LiInSi (F4̄3m) / r²SCAN / unit-cell volume: 242.0 Å³ / number of atoms in the cell: 12 / volume per atom: 20.17 Å³
Cs₂GeCl₄ (Pnma) / r²SCAN+rVV10 / unit-cell volume: 948.4 Å³ / number of atoms in the cell: 28
MnWV₄ (I4̄m2) / GGA-PBEsol / unit-cell volume (12 atoms): 160.2 Å³
SrBiAgSe3 (Cmcm) / MACE-MPA-0 (machine-learned potential) / unit-cell volume: 651.4 Å³ / number of formula units Z: 4 / volume per atom: 27.14 Å³
Hg₂SiSe₄ (I4̄2m) / GGA-PBEsol / unit-cell volume: 381.8 Å³ / number of atoms in the cell: 14
Rb₂ZnO₂ (I4/mmm) / GGA-PBE / unit-cell volume (10 atoms): 242.3 Å³ / volume per atom: 24.23 Å³
K₃TlNp₂Te₆ (C2/m) / r²SCAN+rVV10 / unit-cell volume: 883.7 Å³ / number of formula units Z: 2 / volume per atom: 36.82 Å³
FeNi2Zn (Fm-3m) / r²SCAN / unit-cell volume: 184.2 Å³ / number of formula units Z: 4 / volume per atom: 11.51 Å³
Cs₂SnP₂Se₆ (P2₁/c) / GGA-PBEsol / unit-cell volume (Z = 4): 1424 Å³ / volume per atom: 32.37 Å³
Li2ZrN2 (P-3m1) / r²SCAN+rVV10 / unit-cell volume: 50.30 Å³ / number of formula units Z: 1
C₂N₂Te (Cmce) / rVV10 / unit-cell volume: 867.4 Å³ / number of formula units Z: 8
Rb₂PdBr₄Cl₂ (I4/mmm) / GGA-PBEsol / unit-cell volume (18 atoms): 526.1 Å³
Sr₃CaN₄H₂ (P1) / r²SCAN / unit-cell volume (10 atoms): 171.3 Å³
H₄NBr (P4̄3m) / PET-OMat-S (machine-learned potential) / unit-cell volume (6 atoms): 66.31 Å³
manganese(IV) oxide (P4₂nm) / r²SCAN / unit-cell volume (Z = 2): 55.05 Å³
TaNb5Ru6 (Immm) / GGA-PBEsol / unit-cell volume (24 atoms): 371.5 Å³ / volume per atom: 15.48 Å³
BiSbSeTe₂ (R3̄m) / SCAN+rVV10 / unit-cell volume (hexagonal axes): 949.5 Å³ / number of atoms in the cell: 30
RbRu2Ge2 (Fddd) / PET-MAD-S 1.6 (machine-learned potential) / unit-cell volume: 869.8 Å³ / number of atoms in the cell: 40
SrMgSi₄ (P6/mmm) / PBEsol+D3 / unit-cell volume (Z = 1): 111.7 Å³ / volume per atom: 18.61 Å³
Ta₂VNi₆Ga₃ (I4/mmm) / r²SCAN / unit-cell volume: 302.6 Å³ / number of atoms in the cell: 24 / volume per atom: 12.61 Å³
ordered Mg₀.₅Zn₀.₅S (Pmc2₁) / r²SCAN / unit-cell volume: 169.0 Å³ / number of atoms in the cell: 8
NaCuBi₂O₂S₂ (P4̄m2) / rev-vdW-DF2 / unit-cell volume (8 atoms): 137.5 Å³
Mo4SSeTe6 (P3m1) / rev-vdW-DF2 / unit-cell volume: 283.6 Å³ / number of formula units Z: 1
Li₃VS₃Te (R3m) / SevenNet-l3i5 (machine-learned potential) / unit-cell volume (hexagonal axes): 643.8 Å³ / number of atoms in the cell: 24
GaB4As4Sb (I-4) / PET-OMAD-S (machine-learned potential) / unit-cell volume (20 atoms): 318.6 Å³
Hf₄Sn₂N₃ (P6̄m2) / r²SCAN / unit-cell volume (9 atoms): 140.3 Å³
NbMo₂Pt (Ama2) / r²SCAN / unit-cell volume (Z = 4): 257.4 Å³
MgNi₄Sn₆ (I4̄2m) / r²SCAN / unit-cell volume: 419.8 Å³ / number of formula units Z: 2
Pd₃Ni₃Ge₂Si (P6̄2m) / MACE-MPA-0 (machine-learned potential) / unit-cell volume: 120.3 Å³ / number of formula units Z: 1
cubic Laves phase yttrium dialuminide / GGA-PBEsol / unit-cell volume (24 atoms): 475.9 Å³
ZFO (R3̄) / HSE / unit-cell volume (hexagonal axes, Z = 18): 1717 Å³
AgAsO₃ (C2/m) / LDA / unit-cell volume: 237.3 Å³ / number of formula units Z: 4